[DFT-r2SCAN] hexagonal intermetallic Y2MnIr3 in #194: d ln M/d ln V = 0.82, B = 167 GPa
[DFT-r2SCAN] monoclinic copper platinum fluoride (CuPtF6) in #9, 600 K: median mean free path of heat-carrying phonons = 5.7 nm, median group speed of heat-conducting phonon modes = 1.9 km/s, median phonon lifetime (heat-carrying modes) = 2.9 ps
[HSE06+SOC] wurtzite InAs in P63mc, electrons: Seebeck coefficient at 600 K and a carrier concentration of 1e+18 cm⁻³ = -170 μV K⁻¹, Seebeck coefficient at 600 K and a carrier concentration of 1e+19 cm⁻³ = -65 μV K⁻¹
[DFT-r2SCAN] Mg2Cu3Ga in R-3m, (02-21) surface: work function Φ = 4.11 eV
[r2SCAN+U+rVV10] trigonal rubidium nickel rhodium bromide (RbNiRhBr6) in #149: local magnetic moment on Ni = 1.64 μB, local magnetic moment on Br = 0.04 μB
[DFT-r2SCAN] orthorhombic strontium oxide (SrO2) in #62: principal component of the electric field gradient at the strontium site = -4.18 ×10²¹ V/m², quadrupole asymmetry parameter for strontium = 0.90, Sr quadrupolar coupling magnitude = 30.8 MHz, highest NQR transition frequency for Sr = 4.78 MHz
[r2SCAN+rVV10] CmSeBr in P21/c: nearest-neighbour distance d(Cm–Se) = 2.89 Å, nearest-neighbour distance d(Cm–Br) = 2.99 Å
[HSE12] Cs2In2As2S, slab cut parallel to the (110) plane, approximately 12 Å thick, indexed in the ordered unit cell, with Tl on the outermost Cs sites: computed direct band gap = 2.186 eV
[DFT-r2SCAN] monoclinic Y6Ge2SbS3 in #12: reflectivity at 450 nm = 33 %, reflectivity at 550 nm = 33 %, reflectivity at 633 nm = 35 %, reflectivity at 650 nm = 36 %
[DFT-HSE06] amorphous SiO2, interstitial C, mean over sites (remark: this method failed its lab check; a learned potential made the glass; HSE06 spreads holes too much in silica): U_eff (q = +1) = -0.24 eV, U_eff (q = 0) = 3.41 eV, U_eff (q = -1) = 1.10 eV
[DFT-r2SCAN] Hf0.875Zr0.125SiO4 in #141, disordered solid solution: V/N = 10.8 A^3/atom
[HSE06+SOC] glaserite-type K3NaCr2O8, CB electrons (remark: The electrons are so heavy that they may hop rather than move in bands, which the calculation assumes): maximum S²σ/τ at room temperature = 10 ×10¹⁰ W/(m K² s), maximum S²σ/τ at 600 K = 11 ×10¹⁰ W/(m K² s), maximum S²σ/τ at 900 K = 9.5 ×10¹⁰ W/(m K² s)